DFT results

Crystal & Space group & System & Functional & Remark & Result & experiment \\
\hline
CmBr$_2$ & P6$_3$/mmc, no. 194 & - & r2SCAN+rVV10 & - & volume 30.4 Å³ per atom & - \\
W$_2$O$_5$ & C2/c, no. 15 & - & r2SCAN+U & - & energy of formation -2.07 eV per atom & W2O5 (phase not stated): formation enthalpy -1410 kJ/mol (298 K) \\
C$_4$H$_8$K$_2$N$_4$NiO$_{10}$ & P2$_1$/c, no. 14 & - & r2SCAN+U+rVV10 & - & elastic constant (C46) -4.7 GPa & - \\
CsZn₄(BO₃)₃ & P2/c, #13 & evaluated at temperature T = 300 K & r²SCAN & - & lattice thermal conductivity (a) 1.6 W/(m K); lattice thermal conductivity (b) 2.2 W/(m K); lattice thermal conductivity (c) 1.5 W/(m K) & - \\
Nb$_3$MoTe$_2$ & P4mm, no. 99 & - & r2SCAN+rVV10 & - & bulk modulus 72 GPa & - \\
tetragonal Tb$_2$O$_2$Te (101)/trigonal BaZnO$_2$ (10$\bar{1}$0) junction & - & - & r2SCAN+rVV10 & - & work of separation 1.68 J/m²; shortest distance across 2.32 Å; interface dipole -0.358 eV & - \\
NiTeSe & P3m1, no. 156 & keeping the PdTeSe lattice & r2SCAN+SOC & - & density of states within about 0.2 eV of the Fermi level 0.496 states/eV per atom; mean Fermi velocity 4.466 10⁵ m/s & - \\
HfTaMo$_2$Ge$_2$ & P4mm, no. 99 & - & LAK & - & energy of formation -0.28 eV per atom & - \\
Ba3Cu4As4 & C2/m & - & r²SCAN & - & volume 23.7 Å³ per atom & - \\
HfCu$_2$Zn$_3$ & P6$_3$/mmc, no. 194 & - & r²SCAN & - & mean Bader charge (Hf) 1.61 e; mean Bader charge (Cu) -0.66 e; mean Bader charge (Zn) -0.09 e & - \\
CuC10N2H8Cl4 & P-1 & - & r2SCAN+rVV10 & - & elastic constant (C11) 22.8 GPa; elastic constant (C12) 7.7 GPa; elastic constant (C13) 6.7 GPa; elastic constant (C22) 21.5 GPa; elastic constant (C23) 15.2 GPa; elastic constant (C33) 20.6 GPa & - \\
ordered BaSe$_{0.5}$S$_{0.5}$ & Pmmn, no. 59 & T = 300 K & r2SCAN+rVV10 & - & median free path (heat carriers) 42 nm; median speed (heat carriers) 1.9 km/s; median lifetime (heat carriers) 20 ps & - \\
C$_4$H$_9$NO & P2$_1$/c, no. 14 & - & r2SCAN+rVV10 & - & quadrupole coupling size (N) 2.79 MHz; highest NQR line (N) 2.34 MHz & - \\
LiNbO3-type LiTaO$_3$ & - & Mo replacing Li (Mo$_\text{Li}$), growth conditions giving the lowest defect formation energy & r2SCAN with HSE06 band edges & further charges may be stable & formation energy with Fermi level at valence band top (charge -1) 6.79 eV & - \\
CaZn2 & Imma & - & r²SCAN & - & nearest neighbours (Zn–Zn) 2.61 Å; nearest neighbours (Ca–Zn) 3.09 Å & - \\
Sr$_2$PtSnO$_6$ & P2$_1$/c, no. 14 & T = 300 K & r²SCAN & - & frequency below which heat is carried (50%) 60 cm-1; frequency below which heat is carried (90%) 226 cm-1 & - \\
Co3GaAl2 & P4/mmm & - & r²SCAN & - & permittivity at 633 nm (ε2) 21 & - \\
substitutional Pt on the Ti site at the TiN(111)/4H-SiC(0001) interface & - & sheet concentration of 3.05×10¹⁴ atoms/cm² & HSE & the contact is strongly strained; a lone dopant may differ; an idealized interface; the same calculation in r2SCAN failed its lab check on Si and Ge & segregation energy (from the interior of TiN) 0.17 eV & - \\
Mg$_2$ZnAl & Cm, no. 8 & - & r²SCAN & - & width of hyperbolic range 0.00 eV; mean interband ε2 from 800 to 2500 nm 65 & - \\
brannerite-type MgV$_2$O$_6$ & - & Cr replacing Mg (Cr$_\text{Mg}$), growth conditions giving the lowest defect formation energy & r2SCAN with HSE06 band edges & further charges may be stable & formation energy with Fermi level at valence band top (charge +4) -5.44 eV; formation energy with Fermi level at valence band top (charge +3) -4.25 eV; formation energy with Fermi level at valence band top (charge +2) -3.10 eV; formation energy with Fermi level at valence band top (charge +1) -2.00 eV; formation energy with Fermi level at valence band top (charge 0) 1.02 eV & - \\
Fe$_2$Rh$_4$GaAl & P4/mmm, no. 123 & - & r²SCAN & - & permittivity at 633 nm (ε1) 13; permittivity at 633 nm (ε2) 24 & - \\
Cu$_2$MnSiSe$_4$ & I$\bar{4}$2m, no. 121 & -0.8% (001) biaxial strain & HSE & - & lowest optical phonon at the zone centre (negative if imaginary) 56.89 cm⁻¹ & - \\
RbNaPtF$_6$ & P312, no. 149 & - & DD-RSH-CAM & - & calculated smallest direct gap 10.35 eV & - \\
Co$_5$Al$_3$ & Cmmm, no. 65 & - & r²SCAN & - & mean Bader basin volume (Co) 15.1 Å³; mean Bader basin volume (Al) 5.3 Å³ & - \\